1. trigonal O8RbSe2Tb (space group #147): r2SCAN formation energy from the elements -1.69 eV/atom
2. Mo2Co5Ir (space group Amm2): r2SCAN (remark: doubtful: it includes the strain energy of another functional's geometry) formation energy from the elements 0.02 eV/atom
3. hexagonal C3SiV4 (space group #194): rSCAN (remark: doubtful: it includes the strain energy of another functional's geometry) formation energy from the elements -0.60 eV/atom
4. monoclinic CoNiPt2Zr4 (space group #6): HSE06 formation energy from the elements -0.74 eV/atom
5. CaHF (space group F-43m): r2SCAN formation energy from the elements -2.44 eV/atom
6. cubic NdPd3S4 (space group #223): r2SCAN formation energy from the elements -1.07 eV/atom
7. triclinic CuO24ScTi11 (space group #2): r2SCAN+U formation energy from the elements -3.20 eV/atom
8. tetragonal CoIn5 (space group #140): r2SCAN formation energy from the elements 0.05 eV/atom
9. orthorhombic ordered Hg0.75Cd0.25Se (space group #31): r2SCAN+rVV10 formation energy from the elements -0.35 eV/atom
10. HfZr3C2 (space group R-3m): r2SCAN formation energy from the elements -0.75 eV/atom
11. tetragonal CuPd2Zn5 (space group #139): HSE06 formation energy from the elements -0.41 eV/atom
12. orthorhombic AgCaZn5 (space group #62): r2SCAN formation energy from the elements -0.25 eV/atom
13. cubic CoRuTaZn (space group #216): r2SCAN formation energy from the elements -0.29 eV/atom
14. SiSeS (space group P21/c): r2SCAN+rVV10 formation energy from the elements -0.62 eV/atom
15. orthorhombic BiLi3Se4 (space group #65): PBEsol formation energy from the elements -0.68 eV/atom
16. MgIn2S4 (space group Fd-3m): r2SCAN+rVV10 formation energy from the elements -1.06 eV/atom
17. orthorhombic F7InSr2 (space group #62): r2SCAN formation energy from the elements -3.65 eV/atom
18. monoclinic MgNa2PuTe4 (space group #10): r2SCAN+rVV10 formation energy from the elements -1.12 eV/atom
19. monoclinic NaO8P2Sb (space group #12): r2SCAN formation energy from the elements -2.12 eV/atom
20. Mg3NiAu4 (space group P4/mmm): r2SCAN formation energy from the elements -0.42 eV/atom
21. tetragonal Ac3Cr4La8N20Th (space group #75): r2SCAN formation energy from the elements -1.42 eV/atom
22. tetragonal ordered Sr0.5Ca2.5Cd2 (space group #123): r2SCAN formation energy from the elements -0.29 eV/atom
23. trigonal BaInSrZn6 (space group #164), P-3m1 chemical order, 100% hetero-pairs: PET-OMat-S (machine-learned potential) formation energy from the elements -0.21 eV/atom
24. cubic BiKSr (space group #216): r2SCAN formation energy from the elements -0.82 eV/atom